r²SCAN+rVV10 gives TaMoS4 [Pm] an average Bader charge of Ta of 1.89 e, an average Bader charge of Mo of 1.30 e and an average Bader charge of S of -0.80 e.